| Crystal | Symmetry | Theory | Remark | Result |
|---|---|---|---|---|
| NiMn | P-6m2 | rev-vdW-DF2 | not the ground state; doubtful | cell volume (2 atoms) 20.96 Å³; volume per atom 10.48 Å³ |
| SnSi7C8 | Pm | PET-OMAD-S+D3(BJ) (machine-learned potential) | - | cell volume 172.7 Å³; number of atoms in the cell 16 |
| Ca2LaY5Te8 | C2/m | r2SCAN+rVV10 | - | cell volume (Z = 2) 962.2 Å³ |
| fcc lithium | - | MACE-MPA-0 (machine-learned potential) | - | cell volume (4 atoms) 79.98 Å³; volume per atom 20.00 Å³ |
| Ta6PdSb | Pm-3, #200 | r2SCAN meta-GGA | - | cell volume (Z = 1) 142.7 Å³; volume per atom 17.84 Å³ |
| TaWS2Se2 | P3m1, #156 | PBE+D3(BJ) | - | cell volume (Z = 2) 231.9 Å³; volume per atom 19.32 Å³ |
| Ta5Re3 | P4/mmm | r2SCAN meta-GGA | - | cell volume (8 atoms) 132.9 Å³ |
| ScAuGe | F-43m, #216 | DFT (PBEsol) | - | cell volume (12 atoms) 237.8 Å³; volume per atom 19.82 Å³ |
| Hf2FeCu | P4/mmm, #123 | DFT (PBEsol) | - | cell volume 62.54 Å³; number of formula units Z 1 |
| TbInSiO5 | C2/c | r2SCAN meta-GGA | - | cell volume (64 atoms) 825.0 Å³ |
| PbGe3 | R-3m, #166 | r2SCAN+rVV10 | - | cell volume (hexagonal axes, 24 atoms) 644.3 Å³ |
| Sc2Rh5AgB2 | P4/mbm, #127 | r2SCAN meta-GGA | - | cell volume (20 atoms) 272.4 Å³; volume per atom 13.62 Å³ |
| phenakite (beryllium silicate) | - | DFT (PBEsol) | - | cell volume (hexagonal axes) 1119 Å³; number of atoms in the cell 126 |
| Ca2Mg2SiGe | Cm | r2SCAN meta-GGA | - | cell volume (48 atoms) 1101 Å³ |
| Na3Sn2ClF6 | R-3c, #167 | SCAN | - | cell volume (hexagonal axes, 72 atoms) 1192 Å³ |
| BaAg2BiAs | P4/nmm, #129 | DFT (PBEsol) | - | cell volume (Z = 2) 252.5 Å³ |
| bismuth oxide | R-3c, #167 | r2SCAN meta-GGA | - | cell volume (hexagonal axes) 484.8 Å³; number of formula units Z 6 |
| Na4CaPd15 | P4/mmm | BEEF-vdW | - | cell volume 343.2 Å³; number of atoms in the cell 20 |
| In3SBr7 | P3m1, #156 | r2SCAN+rVV10 | - | cell volume (Z = 1) 319.7 Å³ |
| LaTi2Si2N | I4/mmm, #139 | r2SCAN meta-GGA | - | cell volume (Z = 2) 210.9 Å³ |
| Mo2Si | I4/mcm | r2SCAN meta-GGA | - | cell volume (Z = 4) 173.1 Å³ |
| WTi3 | R-3m, #166 | PET-OMAD-S (machine-learned potential) | - | cell volume (hexagonal axes) 190.5 Å³; number of formula units Z 3 |
| Ag3Cu3Sn2 | Pm, #6 | PET-OMAD-S (machine-learned potential) | - | cell volume 128.1 Å³; number of formula units Z 1; volume per atom 16.01 Å³ |
| Hg4Zn3Se2Te5 | R3m, #160 | PET-OMAD-S (machine-learned potential) | - | cell volume (hexagonal axes) 1263 Å³; number of atoms in the cell 42 |
| Sn2SSe | Amm2, #38 | DFT-LDA | - | cell volume 191.0 Å³; number of formula units Z 2 |
| GaAl4BN6 | P3m1, #156 | SevenNet-0 (machine-learned potential) | - | cell volume (Z = 1) 120.5 Å³ |
| HgPb3S2SeTe | I4mm, #107 | r2SCAN meta-GGA | - | cell volume (Z = 4) 926.5 Å³ |
| RuN2 | Pnnm | OFR2 | - | cell volume 53.52 Å³; number of atoms in the cell 6 |
| Sc2IrAgAl4 | Amm2, #38 | r2SCAN meta-GGA | - | cell volume (Z = 2) 280.5 Å³ |
| FrPdSe2 | Cmcm, #63 | r2SCAN+D3(BJ) | doubtful: it relaxed to a cell whose proportions differ from the given one's by over 8% | cell volume (16 atoms) 628.9 Å³ |
| NiRu | P4/mmm | DFT-LDA | - | cell volume (2 atoms) 23.32 Å³ |
| fcc palladium | - | r2SCAN0 | - | cell volume (4 atoms) 59.24 Å³ |